{"compound": "BaZn3Sn4O12", "space_group": "Im-3, cubic", "method": "r2SCAN", "highest phonon frequency ω_max [cm^-1]": 689, "highest Γ-point LO phonon wavenumber [cm^-1]": 689, "mean phonon frequency [cm^-1]": 330, "first-moment Debye temperature [K]": 633, "largest phonon band gap [cm^-1]": 43, "vibrational zero-point energy [meV per atom]": 61.4}
{"compound": "Li6GeBr8", "space_group": "Fm-3m, cubic", "method": "r2SCAN", "highest phonon frequency ω_max [cm^-1]": 348, "mean phonon frequency [cm^-1]": 131, "first-moment Debye temperature [K]": 252, "largest phonon band gap [cm^-1]": 0, "vibrational zero-point energy [meV per atom]": 24.5, "constant-volume specific heat capacity at 298 K [J/g·K]": 0.477}
{"compound": "inverse perovskite LiBaF3", "method": "r2SCAN", "highest phonon frequency ω_max [cm^-1]": 501, "highest Γ-point LO phonon wavenumber [cm^-1]": 501, "mean phonon frequency [cm^-1]": 245, "first-moment Debye temperature [K]": 470, "largest phonon band gap [cm^-1]": 0, "vibrational zero-point energy [meV per atom]": 45.6, "experiment": "Debye temperature 417.9 K (cubic, 293 K, from elastic constants, from room-temperature elastic constants, Hill average, ultrasonic pulse)"}
{"compound": "BaSrHfZrO6", "space_group": "P2_1, monoclinic", "method": "r2SCAN", "highest phonon frequency ω_max [cm^-1]": 810, "mean phonon frequency [cm^-1]": 288, "first-moment Debye temperature [K]": 552, "largest phonon band gap [cm^-1]": 90, "vibrational zero-point energy [meV per atom]": 53.5, "constant-volume specific heat capacity at 298 K [J/g·K]": 0.350}
{"compound": "BaCu(PO4)F", "space_group": "P2_12_12_1, orthorhombic", "method": "r2SCAN", "highest phonon frequency ω_max [cm^-1]": 1135, "highest Γ-point LO phonon wavenumber [cm^-1]": 1135, "mean phonon frequency [cm^-1]": 397, "first-moment Debye temperature [K]": 761, "largest phonon band gap [cm^-1]": 314, "vibrational zero-point energy [meV per atom]": 73.8}
{"compound": "Ba3MnUS6", "space_group": "R-3c, rhombohedral", "method": "r2SCAN+rVV10", "highest phonon frequency ω_max [cm^-1]": 319, "mean phonon frequency [cm^-1]": 160, "first-moment Debye temperature [K]": 308, "largest phonon band gap [cm^-1]": 11, "vibrational zero-point energy [meV per atom]": 29.8, "constant-volume specific heat capacity at 298 K [J/g·K]": 0.288}
{"compound": "KLiTiF6", "space_group": "P312", "method": "r2SCAN", "highest phonon frequency ω_max [cm^-1]": 704, "highest Γ-point LO phonon wavenumber [cm^-1]": 704, "mean phonon frequency [cm^-1]": 283, "first-moment Debye temperature [K]": 543, "largest phonon band gap [cm^-1]": 59, "vibrational zero-point energy [meV per atom]": 52.7}
{"compound": "AgNO3", "space_group": "R3c", "method": "r2SCAN", "highest phonon frequency ω_max [cm^-1]": 1420, "highest Γ-point LO phonon wavenumber [cm^-1]": 1420, "mean phonon frequency [cm^-1]": 472, "first-moment Debye temperature [K]": 906, "largest phonon band gap [cm^-1]": 493, "vibrational zero-point energy [meV per atom]": 87.8}